DFT results

HSE06 gives KCN (Pmmn) a calculated smallest valence-to-conduction band separation at the same k-point of 7.20 eV.

HSE06 gives monoclinic F3HOSn (No. 11) a calculated smallest valence-to-conduction band separation at the same k-point of 3.62 eV.

HSE06 gives monoclinic CdF6Na2Sr (No. 14) a calculated smallest valence-to-conduction band separation at the same k-point of 6.95 eV and a calculated band gap in the presence of spin-orbit coupling of 6.78 eV.

HSE06 gives chalcopyrite copper gallium telluride a calculated smallest valence-to-conduction band separation at the same k-point of 1.32 eV. When it is measured, the band gap is 1.23 eV (chalcopyrite).

HSE06 gives RaCaGe (P4/nmm) a calculated smallest valence-to-conduction band separation at the same k-point of 0.48 eV, a calculated band gap in the presence of spin-orbit coupling of 0.39 eV and a calculated spin-orbit-corrected direct band-gap energy of 0.39 eV.

HSE06 predicts that triclinic C26H20FeN10O4S2 (No. 2) has a calculated smallest valence-to-conduction band separation at the same k-point of 1.82 eV.

HSE06 predicts that monoclinic BeF4Sn (No. 11) has a calculated smallest valence-to-conduction band separation at the same k-point of 5.83 eV, a calculated band gap in the presence of spin-orbit coupling of 5.61 eV and a calculated spin-orbit-corrected direct band-gap energy of 5.80 eV.

HSE06 gives rhombohedral ClErO (No. 166) (remark: 4f levels left out) a calculated smallest valence-to-conduction band separation at the same k-point of 6.44 eV.